r2SCAN shifted to the HSE06 gap gives Na3UV2S6 (C2/m) a calculated onset above band gap of 0.11 eV, an onset of direct absorption at 10 per μm of 1.55 eV, a direct absorption at 589 nm of 36 per μm and an efficiency of an ideal solar cell 0.5 μm thick by direct absorption of 27.3 %.
r2SCAN+U shifted to the HSE06 gap predicts that orthorhombic Y$_{2}$MoO$_{5}$ (Pnma) has a calculated onset above band gap of 0.88 eV, an onset of direct absorption at 10 per μm of 4.88 eV, a direct absorption at 589 nm of 0.00 per μm and an efficiency of an ideal solar cell 0.5 μm thick by direct absorption of 2.5 %.
r2SCAN+U shifted to the HSE06 gap predicts that orthorhombic Li$_{2}$Fe$_{2}$Mo$_{3}$O$_{12}$ (Pbcn) has a calculated onset above band gap of 0.04 eV, an onset of direct absorption at 10 per μm of 4.33 eV, a direct absorption at 589 nm of 0.00 per μm and an efficiency of an ideal solar cell 0.5 μm thick by direct absorption of 7.2 %.
r2SCAN shifted to the HSE06 gap predicts that orthorhombic ordered Na$_{2}$AgSb$_{0.5}$P$_{0.5}$ (Amm2) has a calculated onset above band gap of 0.39 eV, an onset of direct absorption at 10 per μm of 1.69 eV, a direct absorption at 589 nm of 24 per μm and an efficiency of an ideal solar cell 0.5 μm thick by direct absorption of 25.9 %.
r2SCAN shifted to the HSE06 gap gives monoclinic Na$_{2}$PaUS$_{6}$ (P2$_{1}$/c) a calculated onset above band gap of 0.31 eV, an onset of direct absorption at 10 per μm of 2.61 eV, a direct absorption at 589 nm of 0.00 per μm and an efficiency of an ideal solar cell 0.5 μm thick by direct absorption of 11.1 %.
r2SCAN+U shifted to the HSE06 gap predicts that triclinic Fe$_{5}$W(PO$_{4}$)$_{6}$ (P1) has a calculated onset above band gap of 0.02 eV, an onset of direct absorption at 10 per μm of 3.61 eV, a direct absorption at 589 nm of 0.83 per μm and an efficiency of an ideal solar cell 0.5 μm thick by direct absorption of 14.7 %.
r2SCAN+U+rVV10 shifted to the HSE06 gap predicts that monoclinic Cs$_{3}$MoBr$_{7}$ (Cm) has a calculated onset above band gap of 0.21 eV, an onset of direct absorption at 10 per μm of 1.47 eV, a direct absorption at 589 nm of 1.6 per μm and an efficiency of an ideal solar cell 0.5 μm thick by direct absorption of 24.1 %.
r2SCAN+rVV10 shifted to the HSE06 gap predicts that tetragonal NaInGeSe$_{4}$ (I$\bar{4}$) has a calculated onset above band gap of 0.12 eV, an onset of direct absorption at 10 per μm of 3.30 eV, a direct absorption at 589 nm of 0.00 per μm and an efficiency of an ideal solar cell 0.5 μm thick by direct absorption of 7.2 %.
r2SCAN+rVV10 shifted to the HSE06 gap gives triclinic C$_{14}$H$_{11}$N$_{3}$S$_{2}$ (P$\bar{1}$) a calculated onset above band gap of 0.07 eV, an onset of direct absorption at 10 per μm of 1.84 eV and an efficiency of an ideal solar cell 0.5 μm thick by direct absorption of 25.0 %.
r2SCAN shifted to the HSE06 gap with spin–orbit coupling predicts that tetragonal Ba$_{2}$Ca$_{2}$BiSbO (I4mm) has a calculated onset above band gap of 0.04 eV, an onset of direct absorption at 10 per μm of 2.16 eV, a direct absorption at 589 nm of 8.4 per μm and an efficiency of an ideal solar cell 0.5 μm thick by direct absorption of 11.2 %.
r2SCAN+rVV10 shifted to the HSE06 gap predicts that Ca3BiP (C2/c) has a calculated onset above band gap of 0.09 eV, an onset of direct absorption at 10 per μm of 2.02 eV, a direct absorption at 589 nm of 11 per μm and an efficiency of an ideal solar cell 0.5 μm thick by direct absorption of 30.0 %.
r2SCAN+rVV10 shifted to the HSE06 gap gives monoclinic Tl$_{5}$LaSe$_{4}$ (C2/m) a calculated onset above band gap of 0.90 eV, an onset of direct absorption at 10 per μm of 1.91 eV, a direct absorption at 589 nm of 14 per μm and an efficiency of an ideal solar cell 0.5 μm thick by direct absorption of 10.4 %.
r2SCAN+rVV10 shifted to the HSE06 gap predicts that orthorhombic K$_{4}$P$_{21}$I (Cmcm) has a calculated onset above band gap of 0.65 eV, an onset of direct absorption at 10 per μm of 3.22 eV, a direct absorption at 589 nm of 0.13 per μm and an efficiency of an ideal solar cell 0.5 μm thick by direct absorption of 12.1 %.
r2SCAN shifted to the HSE06 gap predicts that orthorhombic VAsO$_{4}$ (Pnna) has a calculated onset above band gap of 0.38 eV, an onset of direct absorption at 10 per μm of 3.07 eV, a direct absorption at 589 nm of 0.00 per μm and an efficiency of an ideal solar cell 0.5 μm thick by direct absorption of 4.8 %.
r2SCAN shifted to the HSE06 gap with spin–orbit coupling gives tetragonal Ag$_{2}$PbSeS (I4cm) a calculated onset above band gap of 0.34 eV, an onset of direct absorption at 10 per μm of 1.53 eV, a direct absorption at 589 nm of 28 per μm and an efficiency of an ideal solar cell 0.5 μm thick by direct absorption of 11.4 %.
r2SCAN+rVV10 shifted to the HSE06 gap gives La2SiBr2 (P-3m1) a calculated onset above band gap of 0.13 eV, an onset of direct absorption at 10 per μm of 0.84 eV, a direct absorption at 589 nm of 29 per μm and an efficiency of an ideal solar cell 0.5 μm thick by direct absorption of 18.0 %.